compound & functional & remark & result \\
\hline
β-Al$_{0.5}$Ga$_{1.5}$O$_{3}$/β-Al$_{1.5}$In$_{0.25}$Ga$_{0.25}$O$_{3}$ heterostructure on β-Al$_{1.5}$Ga$_{0.5}$O$_{3}$($\bar{2}$01) & a dielectric-dependent hybrid+SOC & this method failed a lab check: barrier for holes & valence band offset ΔE$_{v}$ (positive if lower in β-Al$_{1.5}$In$_{0.25}$Ga$_{0.25}$O$_{3}$) 0.0541 eV \\
Si0.03125Ge0.96875/GaAs on GaAs(110) & HSE06+SOC & - & valence band offset ΔE$_{v}$ (positive if lower in GaAs) 0.568 eV; calculated energy gap of Si$_{0.03125}$Ge$_{0.96875}$ 0.720 eV; calculated energy gap of GaAs 1.304 eV \\
β-Al1.5Ga0.5O3/β-AlGaO3 on β-AlGaO3(010) & a dielectric-dependent hybrid+SOC & this method failed a lab check: barrier for holes & valence band offset ΔE$_{v}$ (positive if lower in β-AlGaO$_{3}$) -0.115 eV \\
AlAs/Si$_{0.09375}$Ge$_{0.90625}$ heterostructure on GaAs(110) & HSE06+SOC & - & valence band offset ΔE$_{v}$ (positive if lower in Si$_{0.09375}$Ge$_{0.90625}$) -1.216 eV; calculated energy gap of AlAs 1.969 eV; calculated energy gap of Si$_{0.09375}$Ge$_{0.90625}$ 0.745 eV \\
Ge/Si$_{0.78125}$Ge$_{0.09375}$Sn$_{0.125}$ heterostructure on Ge$_{0.96875}$Sn$_{0.03125}$(001) & HSE06+SOC & - & valence band offset ΔE$_{v}$ (positive if lower in Si$_{0.78125}$Ge$_{0.09375}$Sn$_{0.125}$) 0.391 eV; calculated energy gap of Ge 0.665 eV; calculated energy gap of Si$_{0.78125}$Ge$_{0.09375}$Sn$_{0.125}$ 0.636 eV \\
KNbO$_{3}$/CaZr$_{0.75}$Ti$_{0.25}$O$_{3}$ heterostructure on CaZr$_{0.75}$Ti$_{0.25}$O$_{3}$(001) & a dielectric-dependent hybrid+SOC & - & valence band offset ΔE$_{v}$ (positive if lower in CaZr$_{0.75}$Ti$_{0.25}$O$_{3}$) 0.407 eV; calculated energy gap of KNbO$_{3}$ 2.93 eV; calculated energy gap of CaZr$_{0.75}$Ti$_{0.25}$O$_{3}$ 4.99 eV \\
β-AlGaO$_{3}$/β-Al$_{0.5}$Ga$_{1.5}$O$_{3}$ heterostructure on β-AlGaO$_{3}$(001) & a dielectric-dependent hybrid+SOC & this method failed a lab check: barrier for holes & valence band offset ΔE$_{v}$ (positive if lower in β-Al$_{0.5}$Ga$_{1.5}$O$_{3}$) -0.157 eV \\
BaSn$_{0.5}$Ti$_{0.5}$O$_{3}$/LaInO$_{3}$ heterostructure on BaSn$_{0.5}$Ti$_{0.5}$O$_{3}$(001) & a dielectric-dependent hybrid+SOC & - & valence band offset ΔE$_{v}$ (positive if lower in LaInO$_{3}$) -0.429 eV; calculated energy gap of BaSn$_{0.5}$Ti$_{0.5}$O$_{3}$ 4.799 eV; calculated energy gap of LaInO$_{3}$ 4.873 eV \\
β-In$_{0.5}$Ga$_{1.5}$O$_{3}$/β-Al$_{0.25}$In$_{0.25}$Ga$_{1.5}$O$_{3}$ heterostructure on β-Al$_{0.25}$In$_{0.25}$Ga$_{1.5}$O$_{3}$(010) & a dielectric-dependent hybrid+SOC & this method failed a lab check: barrier for holes & valence band offset ΔE$_{v}$ (positive if lower in β-Al$_{0.25}$In$_{0.25}$Ga$_{1.5}$O$_{3}$) 0.0247 eV \\
β-AlIn$_{0.25}$Ga$_{0.75}$O$_{3}$/β-Ga$_{2}$O$_{3}$ heterostructure on β-Ga$_{2}$O$_{3}$($\bar{2}$01) & a dielectric-dependent hybrid+SOC & this method failed a lab check: barrier for holes & valence band offset ΔE$_{v}$ (positive if lower in β-Ga$_{2}$O$_{3}$) -0.039 eV \\
PbHf$_{0.25}$Sn$_{0.75}$O$_{3}$/BaZrO$_{3}$ heterostructure on PbHf$_{0.25}$Sn$_{0.75}$O$_{3}$(001) & a dielectric-dependent hybrid+SOC & - & valence band offset ΔE$_{v}$ (positive if lower in BaZrO$_{3}$) 0.894 eV; calculated energy gap of PbHf$_{0.25}$Sn$_{0.75}$O$_{3}$ 3.80 eV; calculated energy gap of BaZrO$_{3}$ 5.31 eV \\
CaHfO$_{3}$/YScO$_{3}$ heterostructure on KTaO$_{3}$(001) & a dielectric-dependent hybrid+SOC & - & valence band offset ΔE$_{v}$ (positive if lower in YScO$_{3}$) -0.552 eV; calculated energy gap of CaHfO$_{3}$ 6.70 eV; calculated energy gap of YScO$_{3}$ 6.53 eV \\
KTaO$_{3}$/PbTi$_{0.5}$Ge$_{0.5}$O$_{3}$ heterostructure on PbTi$_{0.5}$Ge$_{0.5}$O$_{3}$(001) & a dielectric-dependent hybrid+SOC & - & valence band offset ΔE$_{v}$ (positive if lower in PbTi$_{0.5}$Ge$_{0.5}$O$_{3}$) -1.169 eV; calculated energy gap of KTaO$_{3}$ 3.866 eV; calculated energy gap of PbTi$_{0.5}$Ge$_{0.5}$O$_{3}$ 3.337 eV \\
Al$_{0.4375}$Ga$_{0.5625}$N/GaN heterostructure on Al$_{0.4375}$Ga$_{0.5625}$N(0001) & HSE06+SOC & this method failed a lab check: barrier for holes & valence band offset ΔE$_{v}$ (positive if lower in GaN) -0.397 eV \\
β-In$_{0.25}$Ga$_{1.75}$O$_{3}$/β-AlIn$_{0.25}$Ga$_{0.75}$O$_{3}$ heterostructure on β-Ga$_{2}$O$_{3}$($\bar{2}$01) & a dielectric-dependent hybrid+SOC & this method failed a lab check: barrier for holes & valence band offset ΔE$_{v}$ (positive if lower in β-AlIn$_{0.25}$Ga$_{0.75}$O$_{3}$) 0.215 eV \\
Zn$_{0.1875}$Cd$_{0.8125}$S/Al$_{0.5625}$Ga$_{0.4375}$As$_{0.75}$P$_{0.25}$ heterostructure on Ge(110) & HSE06+SOC & - & valence band offset ΔE$_{v}$ (positive if lower in Al$_{0.5625}$Ga$_{0.4375}$As$_{0.75}$P$_{0.25}$) -1.100 eV; calculated energy gap of Zn$_{0.1875}$Cd$_{0.8125}$S 2.228 eV; calculated energy gap of Al$_{0.5625}$Ga$_{0.4375}$As$_{0.75}$P$_{0.25}$ 1.965 eV \\
YSc$_{0.25}$In$_{0.75}$O$_{3}$/KTaO$_{3}$ heterostructure on SrTiO$_{3}$(001) & a dielectric-dependent hybrid+SOC & - & valence band offset ΔE$_{v}$ (positive if lower in KTaO$_{3}$) 0.361 eV; calculated energy gap of YSc$_{0.25}$In$_{0.75}$O$_{3}$ 5.513 eV; calculated energy gap of KTaO$_{3}$ 3.854 eV \\
Mg0.1875Zn0.8125O/ZnO on GaN(10−10) & HSE06+SOC & this method failed a lab check: barrier for holes & valence band offset ΔE$_{v}$ (positive if lower in ZnO) -0.139 eV \\
La$_{0.5}$Bi$_{0.5}$GaO$_{3}$/La$_{0.5}$Y$_{0.5}$ScO$_{3}$ heterostructure on SrTiO$_{3}$(001) & a dielectric-dependent hybrid+SOC & - & valence band offset ΔE$_{v}$ (positive if lower in La$_{0.5}$Y$_{0.5}$ScO$_{3}$) 0.648 eV; calculated energy gap of La$_{0.5}$Bi$_{0.5}$GaO$_{3}$ 4.110 eV; calculated energy gap of La$_{0.5}$Y$_{0.5}$ScO$_{3}$ 6.366 eV \\
In0.3125Ga0.6875As/In0.5Ga0.5P on AlP0.625Sb0.375(001) & HSE06+SOC & - & valence band offset ΔE$_{v}$ (positive if lower in In$_{0.5}$Ga$_{0.5}$P) 0.482 eV; calculated energy gap of In$_{0.3125}$Ga$_{0.6875}$As 0.834 eV; calculated energy gap of In$_{0.5}$Ga$_{0.5}$P 1.788 eV \\
β-In$_{0.25}$Ga$_{1.75}$O$_{3}$/β-Ga$_{2}$O$_{3}$ heterostructure on β-Al$_{0.5}$In$_{0.25}$Ga$_{1.25}$O$_{3}$($\bar{2}$01) & a dielectric-dependent hybrid+SOC & this method failed a lab check: barrier for holes & valence band offset ΔE$_{v}$ (positive if lower in β-Ga$_{2}$O$_{3}$) 0.105 eV \\
In$_{0.8125}$Ga$_{0.1875}$As$_{0.1875}$P$_{0.6875}$Sb$_{0.125}$/AlP$_{0.4375}$Sb$_{0.5625}$ heterostructure on InP(001) & HSE06+SOC & - & valence band offset ΔE$_{v}$ (positive if lower in AlP$_{0.4375}$Sb$_{0.5625}$) -0.002 eV; calculated energy gap of In$_{0.8125}$Ga$_{0.1875}$As$_{0.1875}$P$_{0.6875}$Sb$_{0.125}$ 0.899 eV; calculated energy gap of AlP$_{0.4375}$Sb$_{0.5625}$ 1.367 eV \\
β-Al0.25Ga1.75O3/β-Ga2O3 on β-Ga2O3(−201) & a dielectric-dependent hybrid+SOC & this method failed a lab check: barrier for holes & valence band offset ΔE$_{v}$ (positive if lower in β-Ga$_{2}$O$_{3}$) -0.046 eV \\
Ge0.90625Sn0.09375/MgS on GaAs(110) & HSE06+SOC & - & valence band offset ΔE$_{v}$ (positive if lower in MgS) 3.511 eV; calculated energy gap of Ge$_{0.90625}$Sn$_{0.09375}$ 0.366 eV; calculated energy gap of MgS 4.532 eV \\